Calculations on Ti2HfN4 [C2/c] with r2SCAN yield a unit cell volume (Z = 4) of 322.3 Å³.